Task: estimate the r²SCAN result for Rh5IrPt6 [Immm].
Answer: nearest-neighbour bond length d(Ir–Pt) 2.73 Å, nearest-neighbour bond length d(Rh–Pt) 2.73 Å and smallest rhodium–rhodium separation d_min 2.74 Å

Task: estimate the r²SCAN result for Y6Si2AsSe3 [C2/m].
Answer: nearest-neighbour bond length d(Y–Si) 2.82 Å, nearest-neighbour bond length d(Y–As) 2.87 Å and nearest-neighbour bond length d(Y–Se) 2.96 Å